DFT results

1. orthorhombic Ca<sub>2</sub>TaWN<sub>5</sub> in Cmc2<sub>1</sub>: hybrid DFT (HSE06) calculated direct gap E<sub>g</sub>^dir 2.73 eV, calculated band gap in the presence of spin-orbit coupling 2.57 eV, calculated SOC-corrected minimum direct gap 2.71 eV